When MnIn2 in P4/mmm, no. 123 is calculated with DFT-LDA, the unit-cell volume is 59.67 Å³ and the number of formula units Z is 1.
When ScPt6Zn in P4/mmm, no. 123 is calculated with DFT-LDA, the cell volume (Z = 1) is 117.9 Å³.
We ran r2SCAN+rVV10 on YNiAu in P21/c, no. 14 and found that its volume of the unit cell is 220.7 Å³ and its number of formula units Z is 4.
When BeAg2SnS4 in I-42m, no. 121 is calculated with r2SCAN meta-GGA, the volume of the conventional unit cell (16 atoms) is 338.2 Å³ and the volume per atom is 21.14 Å³.
When TlGaSSe in P3m1, no. 156 is calculated with PBE+D3(BJ)-ATM, the cell volume is 206.3 Å³ and the number of formula units Z is 2.
We ran DFT (PBEsol) on ThSi2-type BaGe2 and found that its unit cell volume (12 atoms) is 325.2 Å³ and its volume per atom is 27.10 Å³.
We ran PET-OMAD-S (machine-learned potential) on Ta3Mo3C4N2 in P2, no. 3 and found that its conventional cell volume is 126.2 Å³ and its number of atoms in the cell is 12.
We ran r2SCAN+rVV10 on Rb2N3 in Fdd2, no. 43 and found that its conventional cell volume is 1541 Å³ and its number of atoms in the cell is 40.
We ran DFT (PBEsol) on MoN in P63/mmc, no. 194 and found that its unit cell volume is 78.30 Å³ and its number of formula units Z is 4.
We ran r2SCAN meta-GGA on InGa2NAs2 in P3m1 and found that its unit cell volume is 246.8 Å³ and its number of atoms in the cell is 12.
We ran DFT (PBE) on AlIn3 in Pm-3m, no. 221 and found that its unit-cell volume is 100.3 Å³ and its number of formula units Z is 1.
We ran r2SCAN meta-GGA on Hf3Rh3Si2Ge in P-6, no. 174 and found that its cell volume (Z = 1) is 142.0 Å³.